- GdRhSi in Pnma, 155Gd Mössbauer spectrum: r2SCAN Gd Mössbauer isomer shift with respect to a source in SmPd$_3$ 0.34 mm/s
- GdKTe$_2$ in R$\bar{3}$m, 155Gd Mössbauer spectrum: r2SCAN+rVV10 Gd Mössbauer isomer shift with respect to a source in SmPd$_3$ 0.54 mm/s, quadrupolar coupling constant at the Gd nucleus 0.24 mm/s, electric field gradient V$_{zz}$ at Gd 0.54 ×10²¹ V/m², EFG asymmetry parameter η at the Gd site 0.13